Calculated properties

r²SCAN+U run on BeNiPdO₄ [Imma] finished: valence-band separation Ev1 − Ev2 within the VBM spin channel = 0.34 eV